Calculated properties

compound, symmetry, case, method, remark, result, experimental value
PbS (100) covered by Ti8C5 (01-12), -, -, r²SCAN+rVV10, -, shortest interatomic distance across the interface 2.37 angstrom; potential step due to the interface dipole 0.339 eV, -
Sc2NiCu, Fm-3m, "(2 1 1)-oriented surface, without spin polarization", r²SCAN+rVV10, -, specific surface energy 1.78 J/m^2, -
black phosphorus, -, hole transport, HSE06 with spin–orbit coupling, -, absolute Seebeck coefficient S(T = 900 K) at doping level N = 1e+18 cm⁻³ 31 uV/K; absolute Seebeck coefficient S(T = 900 K) at doping level N = 1e+19 cm⁻³ 251 uV/K; absolute Seebeck coefficient S(T = 900 K) at doping level N = 1e+20 cm⁻³ 127 uV/K, -
Ti3Pd5, P4/mmm, +1.5% biaxial strain in the (001) plane, MEAM (force field), without LO-TO splitting, top zone-centre optical mode 268 cm^-1, -
V4SiTe4S4, F-43m, -, DFT-r2SCAN, -, shear modulus G 30.8 GPa; Young's modulus (Y) 74.0 GPa; Poisson's ratio 0.20; mass density 4.72 g/cm^3; bulk modulus −V(∂P/∂V) 41.5 GPa; universal anisotropy factor A_U 0.33, -
Na2CdPb, F-43m, -, DFT-r2SCAN, -, absorption cross section per unit volume of a small sphere in water from 400 to 700 nm 11 μm²/μm³; absorption cross section per unit volume of a small sphere in water from 700 to 1350 nm 4.4 μm²/μm³, -
NaBaAlWO6, P6_3mc, -, DFT-r2SCAN, -, mass density 6.11 g/cm^3; energy relative to competing phases 133 meV atom⁻¹; cohesive energy 5.89 eV atom⁻¹, -
LaPaN2Te, I4mm, -, DFT-r2SCAN, -, compression modulus 86 GPa, -
NiIrO4, I4_1md, Mössbauer signal from 193Ir nuclei, DFT-r2SCAN, -, Ir isomer shift δ (vs. Ir metal) 0.20 mm/s, -
Ba2LaNbO6, I4/m, -0.8% uniaxial strain along [100], HSE06+BSE, doubtful, binding energy of the lowest Q = 0 exciton 0.617 eV; energy of the first bright exciton 4.271 eV; index of refraction n at a wavelength of 589 nm accounting for electron-hole attraction 2.234, -
rocksalt tin monoselenide, Fm-3m, -, r²SCAN+rVV10, -, L* value 84; colour parameter a* -2; CIELAB b* -3; chroma in the CIE L*a*b* colour space 4, -
Hf2Au8Al, Immm, -, DFT-r2SCAN, -, real dielectric function ε_1(633 nm) -3.2; imaginary relative permittivity (2nk) at 633 nm 20, -
zircon-type thulium vanadate, -, conduction electrons, r²SCAN with spin–orbit coupling, -, absolute Seebeck coefficient S(T = 300 K) at doping level N = 1e+18 cm⁻³ -517 uV/K; absolute Seebeck coefficient S(T = 300 K) at doping level N = 1e+19 cm⁻³ -321 uV/K; absolute Seebeck coefficient S(T = 300 K) at doping level N = 1e+20 cm⁻³ -142 uV/K; absolute Seebeck coefficient S(T = 300 K) at doping level N = 1e+21 cm⁻³ -38 uV/K, -
Ac2PuN4, I4/mmm, -, DFT-r2SCAN, -, reflectance at 450 nm 31 %; reflectance at 550 nm 27 %; reflectance at 633 nm 24 %; reflectance at 650 nm 24 %, -
CaMgHg2Al2, C2/m, -, PET-MAD-S 1.6 (machine-learned potential), -, mean atomic volume 21.5 Å^3/atom, -
21H-silicon carbide, -, (0001) in-plane biaxial strain of +2%, r²SCAN+D3(BJ), -, CBM effective mass 0.45 m_0, unstrained SiC (phase not stated): electron mass 0.6 m_e (mean value)